Compound & Symmetry & Method & Result \\
\hline
Ba$_2$AgIn$_3$Ga$_4$ & P$\bar{4}$m2 & DFT-r2SCAN & volume 25.5 A^3/atom \\
L12 TiIr$_3$ & Pm$\bar{3}$m & DFT (LDA) & density of states within about 0.4 eV of the Fermi energy 0.670 states/eV per atom \\
monolayer WS2 on Mo(111) & - & r2SCAN+rVV10 & ideal work of separation (unrelaxed) 1.545 J/m2; monolayer–substrate separation 1.998 Å; contact work function 3.998 eV; change in E$_{vac}$ after adding the 2D layer 0.478 eV \\
Ca3PdSn3Bi2 & P-62m & DFT-HSE06 & calculated band gap E$_g$ 0.00 eV \\